Calculated properties

r²SCAN+rVV10 predicts that ZnIrCl6 (#5) has an area-normalized exfoliation energy of 15.0 meV/Å^2, an exfoliation energy per atom of 60 meV/atom, a monolayer DOS at EF of 0.80 per eV per atom and a work function W of the 2D sheet of 7.05 eV.

r²SCAN+rVV10 predicts that GaSe (#187) has an area-normalized exfoliation energy of 15.0 meV/Å^2, an exfoliation energy per atom of 46 meV/atom, a depth of the monolayer valence band maximum below the vacuum level of 6.07 eV and an electron affinity EEA of the free-standing monolayer of 3.52 eV.

r²SCAN+D4 gives AlAsO3 (#148) an area-normalized exfoliation energy of 14.74 meV/Å^2.

r²SCAN+rVV10 gives NbS2 (P63mc) an area-normalized exfoliation energy of 22.9 meV/Å^2, an exfoliation energy per atom of 74 meV/atom, a monolayer DOS at EF of 0.51 per eV per atom, a work function W of the 2D sheet of 6.02 eV and a net moment μ_net of the free-standing layer of 0.87 μB per formula unit.

r²SCAN+rVV10 predicts that ordered PtSe1.5S0.5 (#164) has an area-normalized exfoliation energy of 21.9 meV/Å^2, an exfoliation energy per atom of 85 meV/atom and a depth of the monolayer valence band maximum below the vacuum level of 6.09 eV.

r²SCAN+rVV10 gives HoTmGeBr2 (#156) (remark: 4f levels left out) an area-normalized exfoliation energy of 13.4 meV/Å^2, an exfoliation energy per atom of 38 meV/atom, an exfoliation energy E_exf referenced to a more stable stacking sequence of 13.6 meV/Å^2 and an electrostatic potential step across the monolayer of 0.05 eV.